{"compound": "Ta4BN", "space_group": "I-4m2", "method": "SevenNet-l3i5 (machine-learned potential)", "volume [Å³/atom]": 14.1}